First-principles data

Calculations on orthorhombic Pb₃CdSe₄ (space group #38) with DFT (LDA) yield a unit-cell volume of 409.1 Å³ and a number of formula units Z of 2.

Calculations on triclinic Sr₄CuMn₂O₉ (space group #1) with r²SCAN+U yield a unit cell volume (48 atoms) of 624.0 Å³.

Calculations on orthorhombic VAl (space group #65) with DFT (r2SCAN) yield a volume of the conventional unit cell (Z = 2) of 58.16 Å³ and a volume per atom of 14.54 Å³.

With MACE-MPA-0 (machine-learned potential), we obtain for cubic MoHg₆ (space group #225) a unit cell volume of 649.1 Å³, a number of formula units Z of 4 and a volume per atom of 23.18 Å³.

Calculations on Na2SiO3 (space group Cmc21) with DFT (r2SCAN) yield a unit-cell volume (Z = 4) of 305.8 Å³.

With r²SCAN+rVV10, we obtain for tetragonal anhydrous lithium hydroxide (space group #129) a volume of the unit cell (6 atoms) of 51.00 Å³ and a volume per atom of 8.500 Å³.

With HSE06+D3, we obtain for orthorhombic Ag₂SiTeS₂ (space group #36) a volume of the unit cell of 559.4 Å³ and a number of atoms in the cell of 24.

Calculations on tetragonal WRu (space group #123) with DFT (r2SCAN) yield a unit cell volume of 29.60 Å³ and a number of atoms in the cell of 2.

With r²SCAN+rVV10, we obtain for orthorhombic Ra₂WO₅ (space group #62) a conventional cell volume (32 atoms) of 512.6 Å³.

With hybrid DFT (HSE06), we obtain for cubic rubidium hexafluorotitanate(IV) (space group #225) a volume of the unit cell (36 atoms) of 663.6 Å³.

Calculations on monoclinic C₁₄H₁₇FN₂O₂S (space group #4) with r²SCAN+rVV10 yield a unit cell volume of 672.7 Å³, a number of formula units Z of 2 and a volume per atom of 9.090 Å³.

With DFT-PBEsol, we obtain for hexagonal ScSn₃ (space group #194) a unit-cell volume (Z = 2) of 191.0 Å³.

Calculations on orthorhombic GaBN₂ (space group #25) with rev-vdW-DF2 yield a cell volume (16 atoms) of 191.6 Å³.

Calculations on orthorhombic Ag₂TiSe₃ (space group #44) with DFT (r2SCAN) yield a conventional cell volume (12 atoms) of 311.5 Å³.

Calculations on cubic arsenic dioxide (space group #229) with rev-vdW-DF2 yield a unit cell volume (Z = 12) of 423.1 Å³ and a volume per atom of 11.75 Å³.

Calculations on monoclinic RuO₂F (space group #15) with DFT (r2SCAN) yield a unit cell volume (Z = 4) of 186.6 Å³.

With DFT (r2SCAN), we obtain for orthorhombic cobalt diboride (space group #59) a cell volume of 46.38 Å³ and a number of atoms in the cell of 6.

Calculations on SrCaLu2O5 (space group Cmcm) with DFT-PBE yield a cell volume (Z = 4) of 520.9 Å³.

With PET-OMAD-S (machine-learned potential), we obtain for Mg2HfGeSe6 (space group R3) a unit cell volume (hexagonal axes) of 689.5 Å³ and a number of formula units Z of 3.

With DFT-PBEsol, we obtain for trigonal Li₃YAs₂ (space group #164) a unit-cell volume (6 atoms) of 101.9 Å³.

Calculations on rhombohedral indium(II) selenide (space group #166) with HSE06+D3 yield a unit cell volume (hexagonal axes) of 363.7 Å³ and a number of formula units Z of 6.

Calculations on rhombohedral ZnAlPSe (space group #160) with PBEsol+U yield a unit cell volume (hexagonal axes) of 253.4 Å³ and a number of atoms in the cell of 12.

With DFT (r2SCAN), we obtain for tetragonal MnCoGa (space group #107) a conventional cell volume of 76.86 Å³, a number of formula units Z of 2 and a volume per atom of 12.81 Å³.

With DFT-PBE, we obtain for Al3GaSb4 (space group P-43m) a unit cell volume of 241.6 Å³ and a number of atoms in the cell of 8.

Calculations on trigonal AsP (space group #156) with DFT (LDA) (remark: doubtful: it relaxed to a cell whose proportions differ from the given one's by over 8%) yield a unit cell volume (2 atoms) of 40.04 Å³.

Calculations on cubic CoIr₇ (space group #225) with DFT (r2SCAN) yield a cell volume V of 446.2 Å³ and a number of formula units Z of 4.

Calculations on orthorhombic KLuTi₂O₆ (space group #26) with r²SCAN+U yield a cell volume V (20 atoms) of 228.6 Å³.

With hybrid DFT (HSE06), we obtain for WC-type tantalum(III) nitride a unit-cell volume (2 atoms) of 21.34 Å³.

Calculations on rhombohedral Lu₂AsBi (space group #166) with CHGNet 0.3.0 (machine-learned potential) yield a volume of the unit cell (hexagonal axes) of 317.4 Å³ and a number of atoms in the cell of 12.

Calculations on triclinic Rh₂CoNi₅Ag₄ (space group #1) with DFT-PBEsol yield a unit cell volume of 157.3 Å³, a number of formula units Z of 1 and a volume per atom of 13.11 Å³.

With r²SCAN+SOC, we obtain for trigonal SnCdHgSe₃ (space group #156) a unit-cell volume of 190.9 Å³ and a number of formula units Z of 1.

With DFT (r2SCAN), we obtain for CdZn4S3Te2 (space group Imm2) a cell volume V of 481.2 Å³ and a number of formula units Z of 2.